First-principles data

vdW-DF-cx predicts that Ca7Bi3O2 [Cmmm] has a theoretical density of 5.38 g cm⁻³, an E_hull (compound itself excluded from the hull) of 89 meV/atom and a D(EF) of 0.33 per eV per atom.
r2SCAN predicts that SrSi₄O₉ [P321] has a theoretical density of 3.62 g cm⁻³, an E_hull (compound itself excluded from the hull) of 49 meV/atom and a cohesion energy of 6.35 eV/atom.
r2SCAN predicts that K2AuAs [Cmcm] has a theoretical density of 4.94 g cm⁻³, an E_hull (compound itself excluded from the hull) of -56 meV/atom and a cohesion energy of 2.63 eV/atom.
r2SCAN+rVV10 predicts that a-Sn₀.₄₆In₀.₃₉Ga₀.₁₅Ox (remark: a learned potential made the glass) has a density (d) of 6.555 g cm⁻³, a Young's modulus E of 114.923 GPa, a ⟨CN_cation⟩ of 5.739, a mean bond length ⟨d⟩ of 2.093 angstrom and a per-atom formation energy of -1.797 eV/atom.
r2SCAN predicts that Y₄Zn₃Ga [R3̄m] has a theoretical density of 5.69 g cm⁻³, an E_hull (compound itself excluded from the hull) of 15 meV/atom, a cohesion energy of 3.43 eV/atom and a D(EF) of 0.86 per eV per atom.
r2SCAN+rVV10 gives Sb4SiSe4 [P-3m1] a theoretical density of 5.73 g cm⁻³, an E_hull (compound itself excluded from the hull) of 169 meV/atom, a cohesion energy of 3.08 eV/atom and a D(EF) of 0.01 per eV per atom.
r2SCAN+rVV10 predicts that a-Sn₀.₄₅Al₀.₃₅Zn₀.₂O₁.₆₃ (remark: a learned potential made the glass) has a density (d) of 5.480 g cm⁻³, a Young's modulus E of 138.269 GPa, a ⟨CN_cation⟩ of 5.172, a mean bond length ⟨d⟩ of 1.974 angstrom and a per-atom formation energy of -2.214 eV/atom.
r2SCAN+rVV10 gives CoC₅H₅O₄NS·3H₂O [P2₁] a theoretical density of 2.06 g cm⁻³, an E_hull (compound itself excluded from the hull) of 138 meV/atom and a cohesion energy of 4.46 eV/atom.